First-principles data

Q: What does r2SCAN+rVV10 give for In2BiTe in R-3m?
A: The bulk modulus is 51 GPa.

Task: estimate the r2SCAN+rVV10 result for monoclinic Sn₂Cd₂As₃P in No. 5.
Answer: bulk modulus 60 GPa

Q: What does r²SCAN give for tetragonal InZr₂ScC in No. 123?
A: The bulk modulus is 128 GPa.

Q: What does PET-OMAD-S (machine-learned potential) give for tetragonal CaMg₅N₂Bi₂ in No. 139?
A: The bulk modulus is 71 GPa.